monoclinic C6H4BrNO3 (#14) by r²SCAN+rVV10 -> magnitude of the Br quadrupole coupling constant 600 MHz, frequency of the uppermost Br NQR line 301 MHz
amorphous La47Al28Hf25 oxide by r²SCAN+rVV10 (remark: a learned potential made the glass) -> Born effective charge averaged over Al atoms 2.75 e, Born effective charge averaged over Hf atoms 4.67 e, Born effective charge averaged over La atoms 4.08 e, Born effective charge averaged over O atoms -2.37 e